Calculated properties

HfGe2 in Fddd / DFT (LDA) / density of states within about 0.2 eV of the Fermi energy: 0.335 states/eV per atom
BaMg2As2O8 in R-3 / r²SCAN shifted to the HSE06 gap / n(E ⊥ c) at 589 nm: 1.74 / refractive index nc at 589 nm: 1.73
V3B2(201) [P4/mbm]/SnO2(100) [P4_2/mnm] junction / r²SCAN+rVV10 (remark: this method failed a lab check: work of separation) / W_sep: 3.74 J m-2
tetragonal perovskite MoSrO3 / DFT-PBEsol / volume: 12.4 Å³ per atom
Yb3Si5/InGaAs2(110) contact / r²SCAN with HSE06 band edges (remark: this method failed a lab check: a barrier's change between two contacts on one III–V crystal; this method failed a lab check: a barrier's change between two nitrides or other such compounds on Si or Ge) / electron Schottky barrier: -0.30 eV / hole Schottky barrier: 0.82 eV
ordered Cd0.75Zn0.25Se in P-43m, Se 3d, reference: 2H-NbSe2, in space group 194 / DFT (r2SCAN) / core-electron binding energy (CEBE) measured from the VB top: 53.16 eV / XPS binding energy shift: 0.06 eV / core-level shift in the initial-state approximation: -0.61 eV / final-state relaxation component of ΔBE: 0.67 eV
CaZnAsH in R-3m, (11-20) surface, 8.2 Å film / HISS / calculated minimum direct band gap: 2.405 eV
Bi2SnGa2 in P4/mbm / r²SCAN+rVV10 / formation energy: 0.21 eV/atom